{"formula": "TlNpBr4", "sg": "C2/c", "xc": "r2SCAN+rVV10", "χ (monolayer) [eV]": 3.87, "M_tot (monolayer) [μB per formula unit]": 4, "single-layer thickness (outermost atoms, center to center) [Å]": 3.22, "d_interlayer (bulk) [Å]": 5.74, "shortest interatomic distance between layers [Å]": 3.68}
{"formula": "ScRuGa2", "sg": "P2_1/m", "xc": "DFT-r2SCAN", "shortest Ga–Ga distance [Å]": 2.49, "nearest-neighbour Ru–Ga distance [Å]": 2.55, "nearest-neighbour Sc–Ru distance [Å]": 2.68}
{"formula": "Ba2Ru2Ge2C", "sg": "C2/m", "xc": "DFT-r2SCAN", "nearest-neighbour Ru–C distance [Å]": 1.86, "nearest-neighbour Ru–Ge distance [Å]": 2.46, "nearest-neighbour Ba–C distance [Å]": 3.04}
{"formula": "Sc4Co3", "sg": "R-3m", "xc": "DFT-r2SCAN", "nearest-neighbour Sc–Co distance [Å]": 2.64}
{"formula": "Ac4ThP5", "sg": "I4/m", "xc": "r2SCAN+rVV10", "color coordinate L*": 63, "CIELAB red-green coordinate a*": -1, "b* (CIELAB color)": 4, "C*": 4}
{"formula": "Ca2Au15Bi2", "sg": "R-3m", "xc": "DFT-r2SCAN", "average interband contribution to Im(ε) in the 800–2500 nm range": 51}
{"formula": "RbNa2PO4", "sg": "I-42m", "xc": "DFT-r2SCAN", "calculated min. direct gap [eV]": 5.02}
{"formula": "HfNbMoIr", "sg": "F-43m", "xc": "DFT-r2SCAN", "calculated band-gap energy [eV]": 0.00}
{"formula": "CaPt2ZnSn", "sg": "P4/nmm", "xc": "DFT-r2SCAN", "near-Fermi-level density of states (DOS, window half-width ≈ 0.2 eV) [states/eV per atom]": 0.499, "elastic stiffness c11 [GPa]": 111.1, "elastic stiffness c12 [GPa]": 67.31, "elastic stiffness c13 [GPa]": 104.4, "elastic stiffness c33 [GPa]": 153.0, "elastic stiffness c44 [GPa]": 30.16}
{"formula": "Ca2LaZn2Ga2", "sg": "R-3m", "xc": "DFT-r2SCAN", "La 5d orbital occupancy per atom": 2.4, "EF-referenced center of mass of the occupied La 5d partial DOS [eV]": -2.02, "La 4f orbital occupancy per atom": 0.1, "EF-referenced center of mass of the occupied La 4f partial DOS [eV]": -1.36, "Zn 3d orbital occupancy per atom": 9.9, "EF-referenced center of mass of the occupied Zn 3d partial DOS [eV]": -7.40}
{"formula": "NiV11O18", "sg": "P1", "xc": "DFT-r2SCAN", "ratio of the two largest principal plasma energies (smaller/larger)": 0.80, "flat-surface solar absorptance [%]": 72, "visible light transmittance of a film 10 nm thick [%]": 79, "−Re(ε)/Im(ε) at a wavelength of 633 nm": 0.00, "spectral reflectance at 633 nm [%]": 13, "reflectivity difference ΔR between polarisations at λ = 633 nm [points]": 5}
{"formula": "MgAl3Ge3", "sg": "R-3", "xc": "DFT-r2SCAN", "product of resistivity and electron mean free path along the least favourable axis [×10⁻¹⁶ Ω m²]": 28.8}
{"formula": "MnTeSe4", "sg": "P2/m", "xc": "r2SCAN+rVV10", "Mn 3d PDOS at EF (states/eV/Mn atom)": 0.21, "Te 5s PDOS at EF (states/eV/Te atom)": 0.096, "Te 5p PDOS at EF (states/eV/Te atom)": 0.035, "Se 4p PDOS at EF (states/eV/Se atom)": 0.29}
{"formula": "N0.5714Si0.4286 glass", "case": "P_N, mean over sites", "xc": "DFT-HSE06", "remark": "this method missed its lab check in oxides; a learned potential made the glass; only 3 of 6 sites gave a value", "vertical (Franck–Condon) 0 → +1 transition level above the VBM [eV]": 0.35, "Ec − E_vert(0→+1) [eV]": 3.80, "vertical (Franck–Condon) -1 → 0 transition level above the VBM [eV]": 1.37, "Ec − E_vert(-1→0) [eV]": 2.99}
{"formula": "Pca2_1 HfO2 (100)/F-43m BAs (110) stack", "xc": "r2SCAN+rVV10", "W_sep [J m-2]": 0.90, "minimum interfacial distance [Å]": 1.44, "interface dipole potential step ΔV [eV]": -0.46}
{"formula": "ε-thulium(III) sulfide", "case": "at 600 K", "xc": "DFT-r2SCAN", "median heat-carrier MFP [nm]": 55, "median phonon group velocity (heat-carrying modes) [km s⁻¹]": 2.2, "median τph (heat carriers) [ps]": 18}